According to r2SCAN+U, Al2FeLi3O6 (C2/m, monoclinic) has a unit-cell volume of 201.6 Å³ and a number of formula units Z of 2. According to BEEF-vdW, Al4NbTa3V4 (Pmm2, orthorhombic) has a unit-cell volume of 187.3 Å³, a number of formula units Z of 1 and a volume per atom of 15.61 Å³. According to r2SCAN meta-GGA, Y3MgSn2 (Pmn21) has a unit-cell volume of 331.2 Å³ and a number of atoms in the cell of 12. According to SevenNet-l3i5 (machine-learned potential), CrO6ReSr2 (Fm-3m, cubic) has a unit-cell volume of 498.6 Å³, a number of formula units Z of 4 and a volume per atom of 12.46 Å³. At the r2SCAN+D3(BJ) level, PtTa2Se6 (C2/m) shows a unit-cell volume (Z = 2) of 398.6 Å³. According to PET-OMAD-S (machine-learned potential), In6LuY (P4/mmm, tetragonal) has a unit-cell volume of 188.0 Å³ and a number of atoms in the cell of 8. According to DFT (PBEsol), Ge5Si9 (R3m, rhombohedral) has a unit-cell volume (hexagonal axes, Z = 3) of 877.3 Å³. According to PET-MAD-S 1.6 (machine-learned potential), Ge2Si3 (R-3m, rhombohedral) has a unit-cell volume (hexagonal axes) of 634.3 Å³ and a number of atoms in the cell of 30.